DFT results

crystal  symmetry  functional  Pugh's ratio B/G  longitudinal elastic wave velocity (v_l) [km/s]  shear wave velocity [km/s]  v_m [km/s]  Debye characteristic temperature [K]  κ_min [W m-1 K-1]
BaMnAsF  P4/nmm  DFT-r2SCAN  1.66  4.21  2.43  2.70  287  0.65